When the AgHg2BSe4 (211) surface in I-4 is calculated with r2SCAN+rVV10, the surface energy is 0.40 J/m2.